Task: estimate the r²SCAN result for RbPbAsO4 [P21/m].
Answer: mean electron effective mass 0.86 electron masses

Q: What does r2SCAN+rVV10 give for Cs4Cu6S5 [P31m]?
A: The mean electron effective mass is 0.62 electron masses.

Q: What does r²SCAN give for BaSnNb2O8 [C2/m]?
A: The mean electron effective mass is 2.80 electron masses.

Task: estimate the r2SCAN+U result for FeGa2VO6 [C2/c].
Answer: mean electron effective mass 5.70 electron masses

Q: What does r²SCAN give for Na5TcO4F2 [Amm2]?
A: The mean electron effective mass is 4.80 electron masses.

Task: estimate the TASK result for Pb3HgS2Se2 [R3m].
Answer: mean electron effective mass 0.20 electron masses

Q: What does r2SCAN+U give for Ca2CoPdO5 [Cmc21]?
A: The mean electron effective mass is 0.87 electron masses.

Task: estimate the GGA-PBEsol result for Zn2Si2As3Sb [C2].
Answer: mean electron effective mass 0.08 electron masses

Task: estimate the r2SCAN+rVV10 result for Sn2H2Cl4 [P21/c] (remark: doubtful).
Answer: mean electron effective mass 1.55 electron masses

Task: estimate the DFT-LDA result for C12H10Br2CdN2O4 [P-1] (on the lattice of C12H10Cl2CdN2O4) (remark: doubtful).
Answer: mean electron effective mass 5.59 electron masses

Task: estimate the r2SCAN+rVV10 result for ordered Ba0.75Ca0.25Te [P2/c].
Answer: mean electron effective mass 0.39 electron masses

Task: estimate the r²SCAN result for Mg2CdSn3O6 [Cm].
Answer: mean electron effective mass 0.29 electron masses

Task: estimate the GGA-PBEsol result for AgMg2GaS4 [I-42m].
Answer: mean electron effective mass 0.21 electron masses

Task: estimate the r2SCAN+rVV10 result for C7H5BrO3 [P-1].
Answer: mean electron effective mass 3.80 electron masses

Task: estimate the GGA-PBEsol result for Bi2AlS4I [C2/m].
Answer: mean electron effective mass 0.22 electron masses

Task: estimate the r2SCAN+rVV10 result for CaAlCl5 [C2/c].
Answer: mean electron effective mass 0.53 electron masses

Task: estimate the r²SCAN result for titanium orthosilicate [Pnc2].
Answer: mean electron effective mass 2.38 electron masses

Task: estimate the MS-PBEl result for Ag2Cu2TiS4 [I-42m] (remark: doubtful).
Answer: mean electron effective mass 1.14 electron masses

Q: What does r2SCAN+rVV10 give for CdB12H12 [Cc]?
A: The mean electron effective mass is 3.30 electron masses.

Task: estimate the r2SCAN+rVV10 result for Cs3Bi2ScS6 [C2/m].
Answer: mean electron effective mass 0.57 electron masses

Q: What does r²SCAN give for BiAlO3 [R3m]?
A: The mean electron effective mass is 0.34 electron masses.

Task: estimate the r²SCAN result for SrBi2TiO6 [R3] (at 12 GPa) (remark: doubtful).
Answer: mean electron effective mass 0.94 electron masses

Q: What does HSE06+SOC give for Bi4GeSe7 [P-3m1]?
A: The mean electron effective mass is 0.16 electron masses.

Q: What does r²SCAN give for Ba3(BO3)As [P63/mmc]?
A: The mean electron effective mass is 1.10 electron masses.

Q: What does r²SCAN give for K3PuO4 [Cmmm]?
A: The mean electron effective mass is 49.00 electron masses.

Task: estimate the optB88-vdW result for YLuCl2Br4 [C2] (remark: doubtful).
Answer: mean electron effective mass 1.01 electron masses

Q: What does HSE give for BeCu2GeSeS3 [Cm]?
A: The mean electron effective mass is 0.35 electron masses.

Task: estimate the r2SCAN+rVV10 result for Sr2SnSe3 [C2/c].
Answer: mean electron effective mass 0.24 electron masses

Q: What does r²SCAN give for Cs3Tl2GaO6 [C2/m]?
A: The mean electron effective mass is 0.31 electron masses.

Q: What does LDA (VWN) give for β-vanadium pentoxide (remark: doubtful)?
A: The mean electron effective mass is 0.97 electron masses.

Q: What does mTASK give for PbCdSe2 [R-3m]?
A: The mean electron effective mass is 0.20 electron masses.

Q: What does r²SCAN give for ordered PbS0.25Se0.5Te0.25 [R3m]?
A: The mean electron effective mass is 0.41 electron masses.